* AlVNb in Imma: r2SCAN meta-GGA C11 210 GPa, C12 124 GPa, C13 113 GPa, C22 268 GPa, C23 87.8 GPa, C33 253 GPa
* AlGaZnSe4 in I-4: r2SCAN meta-GGA C16 0.9 GPa
* CaGa2O4 in P21/c: r2SCAN meta-GGA C44 35.1 GPa, C55 44.9 GPa, C66 37.1 GPa, C15 2.4 GPa, C25 -7.0 GPa, C35 8.7 GPa
* Al3Pd2Ba in Cmcm: r2SCAN meta-GGA C11 124 GPa, C12 74.9 GPa, C13 38.6 GPa, C22 135 GPa, C23 65.5 GPa, C33 184 GPa
* Y5Rh in C2/m: r2SCAN meta-GGA C44 24.5 GPa, C55 25.1 GPa, C66 28.1 GPa, C15 -0.3 GPa, C25 -6.2 GPa, C35 4.0 GPa
* BaCoSe2O8 in R-3: r²SCAN+U C15 -1.0 GPa
* WFeCa2O6 in P1: r²SCAN+U C44 38.5 GPa, C55 41.5 GPa, C66 64.6 GPa, C14 -3.5 GPa, C15 -4.2 GPa, C16 6.8 GPa
* Fe3RhAs4 in Pm: r2SCAN meta-GGA C44 66.7 GPa, C55 92.7 GPa, C66 95.5 GPa, C15 -2.3 GPa, C25 -6.2 GPa, C35 -0.5 GPa
* MoTiB2 in Amm2: r2SCAN meta-GGA C11 595 GPa, C12 158 GPa, C13 98.5 GPa, C22 527 GPa, C23 133 GPa, C33 582 GPa
* La2Pd12Si7 in P-3: r2SCAN meta-GGA C15 -0.6 GPa
* Zn6Y2Ba in P6/mmm: r2SCAN meta-GGA C11 109 GPa, C12 41.7 GPa, C13 37.6 GPa, C33 62.7 GPa, C44 23.6 GPa
* RuSmGe in Pnma: r2SCAN meta-GGA C44 60.9 GPa, C55 41.6 GPa, C66 68.9 GPa
* Sn6Rh4Sr in I-42m: r2SCAN meta-GGA C11 203 GPa, C12 52.6 GPa, C13 67.5 GPa, C33 220 GPa, C44 61.3 GPa, C66 33.2 GPa
* TiBa4Sb4 in P4_2/nmc: r²SCAN+rVV10 C11 52.7 GPa, C12 31.6 GPa, C13 19.4 GPa, C33 60.5 GPa, C44 12.9 GPa, C66 28.4 GPa
* Cs2S in Pnma: r²SCAN+rVV10 C11 18.4 GPa, C12 14.5 GPa, C13 11.9 GPa, C22 27.5 GPa, C23 14.7 GPa, C33 31.2 GPa
* Sc2Ag3YS6 in C2/m: r2SCAN meta-GGA C44 29.3 GPa, C55 21.6 GPa, C66 15.2 GPa, C15 13.5 GPa, C25 9.0 GPa, C35 27.6 GPa
* VBaN2 in Cmce: r2SCAN meta-GGA C11 173 GPa, C12 59.1 GPa, C13 46.5 GPa, C22 134 GPa, C23 72.0 GPa, C33 189 GPa
* La3SbO7 in P-1: r2SCAN meta-GGA C24 2.6 GPa, C25 -6.2 GPa, C26 5.0 GPa, C34 12.4 GPa, C35 3.1 GPa, C36 -1.1 GPa
* HfPd4In3 in I4/mmm: r2SCAN meta-GGA C11 223 GPa, C12 79.9 GPa, C13 122 GPa, C33 176 GPa, C44 67.9 GPa, C66 22.6 GPa
* DyPdGa2 in Cmcm: r2SCAN meta-GGA C11 189 GPa, C12 68.9 GPa, C13 96.0 GPa, C22 187 GPa, C23 63.3 GPa, C33 155 GPa
* AlCdCuS3 in Cm: r2SCAN meta-GGA C11 125 GPa, C12 45.1 GPa, C13 58.2 GPa, C22 122 GPa, C23 57.6 GPa, C33 114 GPa
* SnCu2BaSe4 in Ama2: r²SCAN+rVV10 C44 19.3 GPa, C55 23.4 GPa, C66 21.9 GPa
* CaYCuTe3 in P21/m: r²SCAN+rVV10 C46 1.0 GPa
* Mn2PrO5 in Pbam: r²SCAN+U C11 199 GPa, C12 108 GPa, C13 115 GPa, C22 356 GPa, C23 114 GPa, C33 321 GPa